r2SCAN run on Y4Pt2Ga5 in P2/m finished: Drude plasma energy ħΩ_p = 4.16 eV, root-mean-square Fermi velocity = 5.20 ×10⁵ m/s, figure of merit ρ0λ = 15.8 ×10⁻¹⁶ Ω m², smallest principal plasma frequency = 3.28 eV, maximum plasma energy ħω_p = 5.35 eV, product of resistivity and electron mean free path along the most favourable axis = 10.1 ×10⁻¹⁶ Ω m²
r2SCAN run on TiAgAl2 in P4/mmm, no. 123 finished: Drude plasma energy ħΩ_p = 4.40 eV, root-mean-square Fermi velocity = 4.62 ×10⁵ m/s, figure of merit ρ0λ = 13.0 ×10⁻¹⁶ Ω m², smallest principal plasma frequency = 4.28 eV, maximum plasma energy ħω_p = 4.62 eV, product of resistivity and electron mean free path along the most favourable axis = 12.3 ×10⁻¹⁶ Ω m²
r2SCAN run on Pd5Au2In in I4/mmm, no. 139 finished: Drude plasma energy ħΩ_p = 4.11 eV, root-mean-square Fermi velocity = 4.65 ×10⁵ m/s, figure of merit ρ0λ = 16.9 ×10⁻¹⁶ Ω m², smallest principal plasma frequency = 3.35 eV, maximum plasma energy ħω_p = 4.45 eV, product of resistivity and electron mean free path along the most favourable axis = 14.5 ×10⁻¹⁶ Ω m²
r2SCAN run on PtIn2 in C2/m, no. 12 finished: Drude plasma energy ħΩ_p = 5.34 eV, root-mean-square Fermi velocity = 8.29 ×10⁵ m/s, figure of merit ρ0λ = 15.6 ×10⁻¹⁶ Ω m², smallest principal plasma frequency = 4.42 eV, maximum plasma energy ħω_p = 5.76 eV, product of resistivity and electron mean free path along the most favourable axis = 13.7 ×10⁻¹⁶ Ω m²